MoSnSe4 (space group P-6m2) / rev-vdW-DF2 / cell volume: 137.8 Å³ / number of atoms in the cell: 6